First-principles data

BiIn3Te2 (P-3m1) by r2SCAN+rVV10 -> total spin moment 0.00 μB per formula unit